DFT results

| compound | symmetry | functional | result |
|---|---|---|---|
| cherepanovite (rhodium monoarsenide) | - | DFT-PBEsol | cell volume 122.4 Å³; number of atoms in the cell 8 |
| HgPd2Tl | #225 | DFT-PBEsol | cell volume (Z = 4) 281.8 Å³ |
| Ir2Ti3Zr3 | #155 | DFT-r2SCAN | cell volume (hexagonal axes) 426.3 Å³; number of formula units Z 3; volume per atom 17.76 Å³ |
| In2Al2P3As | Amm2 | PET-OMat-S (machine-learned potential) | cell volume 385.7 Å³; number of atoms in the cell 16 |